Simulation summary

compound, space group, functional, E_f [eV atom⁻¹]
LaZnAsO, R-3m, r2SCAN meta-GGA, -2.06
Ni3Sn-type UPt3, -, r2SCAN meta-GGA, -0.88
Li4CoO4, P-1, r2SCAN+U, -1.74
Ti4CuAl5, P4/mmm, r2SCAN meta-GGA, -0.42